Simulation summary

V(110) on ZrO2(210) (polar orthorhombic hafnia structure)
functional: r²SCAN+rVV10
remark: this method failed a lab check: a work of adhesion's change between two substrates
interface separation energy: 2.17 J m⁻²
work of adhesion (limited to the metal's work of cohesion): 2.17 J m⁻²
Young contact angle θ_Y: 105 deg

P63/mmc MoSe2 (0001) with a P-3m1 BaMg2Sb2 (0001) overlayer
functional: r²SCAN+rVV10
work of separation per unit area: 0.390 J m⁻²
shortest interatomic distance across the interface: 2.89 Å
interface dipole potential step ΔV: 0.0320 eV

F-43m Li2AgSb (110) with a F-43m ScAuSn (110) overlayer
functional: r²SCAN+rVV10
work of separation per unit area: 2.09 J m⁻²
shortest interatomic distance across the interface: 2.72 Å
interface dipole potential step ΔV: 0.324 eV

F-43m HoNiSb(110) on F-43m CuCl(110)
functional: r²SCAN+rVV10
work of separation per unit area: 1.35 J m⁻²
shortest interatomic distance across the interface: 2.31 Å
interface dipole potential step ΔV: -0.860 eV